First-principles data

Cd2Ge2AsP3 in C2, holes / HSE06 + spin-orbit coupling / peak thermoelectric power factor per relaxation time at room temperature 9.5 ×10¹⁰ W/(m K² s) / peak thermoelectric power factor per relaxation time at 600 K 33 ×10¹⁰ W/(m K² s) / peak thermoelectric power factor per relaxation time at 900 K 57 ×10¹⁰ W/(m K² s)
Ca3Cu4Zn4 in I-43m, no. 217 / r²SCAN / Drude plasma frequency 3.56 eV / vF,rms 5.15 ×10⁵ m/s / figure of merit ρ0λ 22.5 ×10⁻¹⁶ Ω m²